We ran r2SCAN+D3(BJ) on cubic neon [Fm-3m, #225] (remark: doubtful: two programs disagree under rVV10) and found that its unit-cell volume is 69.18 Å³ and its number of atoms in the cell is 4.
When hexagonal Li2AuAs [P6_3/mmc, #194] is calculated with DFT (LDA), the unit-cell volume (8 atoms) is 129.1 Å³ and the volume per atom is 16.13 Å³.
When hexagonal NiIn6Bi2 [P-62m, #189] is calculated with r2SCAN+rVV10, the unit-cell volume is 227.4 Å³ and the number of atoms in the cell is 9.
When monoclinic HgMnSSe [Cm, #8] is calculated with DFT-PBEsol (remark: not the ground state), the unit-cell volume (Z = 4) is 393.4 Å³ and the volume per atom is 24.59 Å³.
When hexagonal LaAg5 [P6/mmm, #191] is calculated with vdW-DF3-opt1, the unit-cell volume (Z = 1) is 124.2 Å³.
We ran DFT-PBEsol on Nb2WGe2 [P4/mbm] and found that its unit-cell volume (10 atoms) is 158.9 Å³.
We ran r2SCAN+U on monoclinic Li2V(PO4)F2 [P2_1/m, #11] and found that its unit-cell volume is 249.6 Å³ and its number of atoms in the cell is 20.
When Li4BeF6 [Cc] is calculated with DFT (r2SCAN), the unit-cell volume is 437.4 Å³ and the number of formula units Z is 4.
We ran DFT-PBE on HfMoN2 [P3m1] and found that its unit-cell volume (Z = 2) is 88.23 Å³.
When orthorhombic Ge2N2O [Cmc2_1, #36] is calculated with DFT-PBEsol, the unit-cell volume is 277.0 Å³ and the number of atoms in the cell is 20.
We ran DFT (r2SCAN) on Ta5Nb2Co6 [R-3m] and found that its unit-cell volume (hexagonal axes, 39 atoms) is 555.8 Å³.
We ran SevenNet-l3i5 (machine-learned potential) on tetragonal Y2NiPtGa4Al8 [I4/mmm, #139] and found that its unit-cell volume is 577.3 Å³ and its number of atoms in the cell is 32.
When CaLu2Mg2Ti3O12 [I41/acd] is calculated with DFT (r2SCAN), the unit-cell volume is 1899 Å³, the number of formula units Z is 8 and the volume per atom is 11.87 Å³.
When Zr3MoMn8 [P1] is calculated with DFT (r2SCAN), the unit-cell volume (12 atoms) is 190.9 Å³ and the volume per atom is 15.91 Å³.
When tetragonal Ag2CuIn [P4/mmm, #123] is calculated with vdW-DF3-opt2, the unit-cell volume is 67.49 Å³ and the number of formula units Z is 1.
We ran DFT-PBEsol on orthorhombic ZnAgAsO4 [Cmcm, #63] and found that its unit-cell volume is 335.8 Å³, its number of formula units Z is 4 and its volume per atom is 11.99 Å³.
When cubic Pt2AgSn [Fm-3m, #225] is calculated with r2SCAN-L, the unit-cell volume (16 atoms) is 277.4 Å³.
We ran PET-OMAD-S (machine-learned potential) on B2 rhodium aluminide and found that its unit-cell volume (2 atoms) is 26.19 Å³.
When tetragonal perovskite barium metatitanate is calculated with r2SCAN0, the unit-cell volume is 63.70 Å³ and the number of formula units Z is 1.
When delafossite CuScO2 [R-3m] is calculated with PBEsol+U, the unit-cell volume (hexagonal axes, Z = 3) is 151.9 Å³ and the volume per atom is 12.66 Å³.
When orthorhombic iron disilicide is calculated with rVV10, the unit-cell volume (48 atoms) is 609.1 Å³.
When orthorhombic LuCo2B2 [Fddd, #70] is calculated with DFT-PBEsol, the unit-cell volume is 453.8 Å³ and the number of atoms in the cell is 40.
We ran DFT-PBEsol on ScCoC2 [Amm2] and found that its unit-cell volume is 81.80 Å³ and its number of atoms in the cell is 8.
When Heusler Co2FeGe [Fm-3m, #225] is calculated with DFT-PBE, the unit-cell volume is 188.6 Å³ and the number of formula units Z is 4.
When tetragonal Ni2AsBr [P-4m2, #115] is calculated with PET-OMat-S (machine-learned potential), the unit-cell volume (Z = 1) is 74.93 Å³ and the volume per atom is 18.73 Å³.
When NaYS2 [R-3m] is calculated with DFT (r2SCAN), the unit-cell volume (hexagonal axes, 12 atoms) is 271.9 Å³.
We ran HSE06+D3 on rhombohedral C2NF3 [R3m, #160] and found that its unit-cell volume (hexagonal axes) is 304.7 Å³ and its number of formula units Z is 3.
When tetragonal TaNbCo4Al6 [I4/mmm, #139] is calculated with DFT (r2SCAN), the unit-cell volume is 311.8 Å³, the number of formula units Z is 2 and the volume per atom is 12.99 Å³.
We ran hybrid DFT (HSE06) on monoclinic CaSn2 [P2_1/m, #11] and found that its unit-cell volume is 166.2 Å³ and its number of atoms in the cell is 6.
We ran DFT (r2SCAN) on hexagonal K2Au [P6/mmm, #191] and found that its unit-cell volume (3 atoms) is 99.70 Å³.
We ran r2SCAN+rVV10 on orthorhombic CsRbTe3 [Cmc2_1, #36] and found that its unit-cell volume is 854.8 Å³ and its number of atoms in the cell is 20.
When tetragonal Ni5In2Sn [I4/mmm, #139] is calculated with DFT (r2SCAN), the unit-cell volume (16 atoms) is 223.6 Å³.